Simulation summary

Within DFT-LDA, C23H12F3NO6S4 (P-1) is found to have an electron effective mass of 4.79 m₀. RbYbS2 (P63/mmc) was studied in HSE (remark: 4f levels left out), where its computed Eg (direct) equals 4.181 eV. P63/mmc Mg(0001) on Fm-3m PmPo(100) was studied in r2SCAN+rVV10, where its work of separation W_sep equals 0.682 J/m^2, its shortest interatomic distance across the interface equals 3.11 Å and its contact potential difference Φ(film) − Φ(substrate) equals 0.603 eV. Within r²SCAN, Zr2GeN4 (P212121) is found to have a magnetic moment of 0.0 μB/atom. Nb4RhPt3 (C2/m) was studied in r²SCAN, where its average volume per atom equals 16 Å³/atom. Sc4SnAsSe2 (P2/m) was studied in r²SCAN, where its average partial charge on scandium by Bader partitioning equals 1.61 e, its average partial charge on tin by Bader partitioning equals -1.69 e, its average partial charge on arsenic by Bader partitioning equals -1.80 e and its average partial charge on selenium by Bader partitioning equals -1.46 e. Within GGA-PBEsol, KAgO2 (C2/c) (+0.5% biaxial strain in the (001) plane) is found to have a minimum optical phonon frequency ω_min at the Γ point (imaginary modes negative) of 94.00 cm⁻¹, a mean high-frequency relative permittivity of 3.819 and an isotropically averaged refractive index n(λ → ∞) of 1.954. Within r2SCAN+rVV10 with HSE06 band edges, a tetragonal ZnF2 (100)/tetragonal AuI (001) heterostructure is found to have a VBO (film − the substrate) of -5.24 eV and a CBO (film − the substrate) of -1.19 eV. Within a dielectric-dependent hybrid with spin–orbit coupling, the junction between KSbO3 and KNb0.75Sb0.25O3 grown on SrTiO3(001) (remark: this method failed a lab check: barrier for electrons) is found to have a CBO (second layer − the first layer) of 2.01 eV. Within HSE06+D3, a 2D slab of SrBiSe2F (P4/nmm) (1-layer) is found to have a surface electron affinity χ of 4.4 eV. Within r²SCAN, Ca2Lu2Sn2O (I4/mmm) is found to have an absolute value of eQV_zz/h at the oxygen nucleus of 0.462 MHz and a highest O NQR frequency of 0.139 MHz. Within r²SCAN, Cr2Pt9Zn (P4/mmm) is found to have a N_3d(EF) of Cr in states/(eV·Cr atom) of 1.11, a N_5d(EF) of Pt in states/(eV·Pt atom) of 0.93 and a N_3d(EF) of Zn in states/(eV·Zn atom) of 0.008.